First-principles data

| Compound | Space group | Theory | Formation energy [eV atom⁻¹] |
|---|---|---|---|
| ScNi5 | Cmmm | r²SCAN | -0.2 |